Calculated properties

r²SCAN+rVV10 gives Fd-3m NdMg2(111) on P42/nmc ZrO2(101) (remark: this method failed a lab check: work of separation) an ideal work of separation (W_sep) of 1.38 J/m^2.
DFT-HSE06 predicts that a gallium dopant on a germanium site in amorphous O₆₆.₆₇Ge₃₃.₃₃ (average over sites) (remark: this method missed its lab check; a learned potential made the glass) has an E_vert(0→-1) referenced to the valence band maximum of 3.50 eV, a vertical transition level (0 → -1), depth below the conduction band minimum of 1.73 eV, an E_vert(-1→0) referenced to the valence band maximum of 0.44 eV and a vertical transition level (-1 → 0), depth below the conduction band minimum of 4.78 eV.
r²SCAN+rVV10 predicts that C5H7N3 (P212121) has a VB1–VB2 splitting of 0.00 eV.
DFT-HSE06 predicts that a boron dopant on an aluminum site adjacent to a nitrogen interstitial in wurtzite AlN (P6₃mc, hexagonal) (remark: the host may rearrange around B_Al–N_i(-3); B_Al–N_i(-3) may not be converged) has a transition level ε(1-/3-) measured from the VBM of 5.11 eV and a transition level ε(1-/3-) measured down from the CBM of 0.49 eV.
r²SCAN+U gives Cl1 Co2 H3 O3 (C2/m, monoclinic) a specific heat capacity at constant volume cV (T = 298 K) of 0.712 J g⁻¹ K⁻¹.
DFT-r2SCAN gives Y8C3OS4 (R-3m) a free-carrier plasma energy without interband screening of 3.79 eV, a lowest principal unscreened plasma frequency of 3.66 eV, a lowest plasmon frequency of 1.32 eV, an extent of the optically clear region above the plasmon energy of 0.26 eV, a solar-weighted absorptance of an optically thick sample of 63 % and a visible light transmission (VLT) through a 10 nm film of 55 %.
DFT-r2SCAN gives Al4 B6 Ba3 F1 K3 Li2 O20 (P6̄2c, hexagonal) a formation energy from the elements of -2.91 eV per atom.
rVV10 gives Tl4BiSb3 (I4/mmm) (on the lattice of In4BiSb3) a lowest optical phonon frequency at Γ (imaginary shown as negative) of -73.71 cm⁻¹.
DFT-HSE06 predicts that Ba2 Pd3 Si5 (Ibam, orthorhombic) has a computed bandgap energy of 0.00 eV.
r²SCAN shifted to the HSE06 gap gives Gd2 O7 Si2 (C2/m, monoclinic) a n(0) of 1.74, an electronic contribution to the dielectric constant of 3.02, a n at 589 nm of 1.76, a birefringence Δn at long wavelengths of 0.056, an optical anisotropy Δn (589 nm) of 0.059 and a V-number of 62.
r²SCAN+U gives Co1 Cr1 O3 (R3̄, rhombohedral) an E_hull of 61 meV per atom and a density of 5.79 g/cm³.
r²SCAN+rVV10 predicts that Cl6 Mg1 Na1 Y1 (P3̄1c, trigonal) has an E_hull of 1 meV per atom, a cohesive energy of the solid of 4.11 eV per atom and a density of 2.57 g/cm³.
r²SCAN+rVV10 gives P2₁/m HfTe₃ (101̄) deposited on Pnma MoO₃ (100) (remark: this method failed a lab check: work of separation) an ideal work of separation (W_sep) of 0.529 J/m^2.
DFT-r2SCAN gives Pd2 Se1 (C2/c, monoclinic) a formation energy from the elements of -0.18 eV per atom.
DFT-r2SCAN gives Au4 Mg7 Sr3 (C2/m, monoclinic) an imaginary dielectric function ε2 (interband only) at 3 eV of 4.4 and an imaginary dielectric function ε2 (interband only) at 5 eV of 3.5.
r²SCAN + spin-orbit coupling gives free carriers (electrons) in zinc-blende MgSe an absolute Seebeck coefficient S(T = 300 K) at doping level N = 1e+18 cm⁻³ of -298 μV K⁻¹, an absolute Seebeck coefficient S(T = 300 K) at doping level N = 1e+19 cm⁻³ of -124 μV K⁻¹ and an absolute Seebeck coefficient S(T = 300 K) at doping level N = 1e+20 cm⁻³ of -32 μV K⁻¹.
DFT-r2SCAN predicts that As12 La1 Mn4 (Im3̄, cubic) has a volume per atom of 19.2 Å³/atom.
DFT-r2SCAN gives Ca2 Se5 Zn3 (R3m, rhombohedral) (remark: without LO-TO splitting) a top zone-centre optical mode of 281 cm⁻¹.
DFT-r2SCAN gives C1 Cu1 Hf2 (Cmcm, orthorhombic) a ρλ figure of merit along the worst transport axis of 22.1 ×10⁻¹⁶ Ω m².
r²SCAN+rVV10 gives Nb1 Ni1 Rb2 S4 (Fddd, orthorhombic) a mean Bader charge on rubidium atoms of 0.83 e, a mean Bader charge on nickel atoms of 0.51 e, a mean Bader charge on niobium atoms of 1.79 e and a mean Bader charge on sulfur atoms of -0.99 e.
DFT-r2SCAN gives Al2 Au4 Zr3 (C2/m, monoclinic) a volume per atom of 18.3 Å³/atom.
DFT-r2SCAN gives LaZrPd4Al2 (P-6m2) a mean Bader charge on lanthanum atoms of 1.53 e, a mean Bader charge on zirconium atoms of 1.73 e, a mean Bader charge on palladium atoms of -1.54 e and a mean Bader charge on aluminum atoms of 1.45 e.
DFT-HSE06 predicts that PrMn2O5 (Pbam) (remark: 4f moments left out) has a largest magnitude of the magnetisation integrated over one Mn-centred atomic sphere of 3.28 Bohr magnetons.
r²SCAN+rVV10 gives Nb1 O6 Sr1 V1 (P2₁2₁2₁, orthorhombic) a formation energy from the elements of -3.02 eV per atom.
r²SCAN+rVV10 gives Fr1 K1 Sb3 (Fmmm, orthorhombic) an imaginary dielectric function ε2 (interband only) at 3 eV of 5.8 and an imaginary dielectric function ε2 (interband only) at 5 eV of 7.0.
DFT-HSE06 gives Eu3 O6 U1 (R3̄, rhombohedral) a computed energy gap for one spin direction of 5.76 eV.
DFT-r2SCAN gives C1 O3 Ti3 (P2₁/m, monoclinic) an elastic stiffness C44 of 114 GPa, an elastic stiffness C55 of 83.7 GPa, an elastic stiffness C66 of 104 GPa, an elastic stiffness C15 of -34.2 GPa, an elastic stiffness C25 of -16.3 GPa and an elastic stiffness C35 of -55.6 GPa.
DFT-r2SCAN predicts that the (100) facet of Ag1 Sb1 Te2 (Fd3̄m, cubic) has a specific surface energy of 0.28 J/m^2.
DFT-r2SCAN gives Mn1 Sc1 Zn17 (R3m, rhombohedral) a Sc local moment of 0.05 Bohr magnetons and a Mn local moment of 4.23 Bohr magnetons.
DFT-r2SCAN gives NiAgSn2 (P-3m1) an absorption cross section per unit volume of a small sphere in water from 400 to 700 nm of 15 μm²/μm³ and an absorption cross section per unit volume of a small sphere in water from 700 to 1350 nm of 4.4 μm²/μm³.
DFT-r2SCAN predicts that In2 S1 Sc2 (R3̄m, rhombohedral) has a density of 5.17 g/cm³, an energy relative to competing phases of 103 meV per atom, a cohesive energy of the solid of 4.19 eV per atom and a density of states at the Fermi level of 0.56 per eV per atom.
PET-OMat-S+D3(BJ) (machine-learned potential) gives Cd5 S1 Se1 Te4 Zn1 (P3m1, trigonal) (superlattice with a 1 + 1 repeat) a shear modulus (VRH average) of 13.43 GPa, an E_VRH of 36.59 GPa, an elastic constant C11 of 62.28 GPa, an elastic constant C12 of 36.83 GPa, an elastic constant C13 of 30.47 GPa and an elastic constant C33 of 78.97 GPa.